{"formula": "Nb2GaC MAX phase", "sg": "P6_3/mmc", "experiment": "density 7.73 g/cm³ (theoretical density from lattice parameters)", "xc": "r2SCAN", "volumetric expansion from zero-point vibrations relative to the static lattice [% of volume]": 0.45, "equilibrium volume at 300 K [Å³/atom]": 14.57, "ρ(300 K) [g/cm^3]": 7.62, "static bulk modulus [GPa]": 187, "bulk modulus (0 K) [GPa]": 184, "bulk modulus (300 K) [GPa]": 181}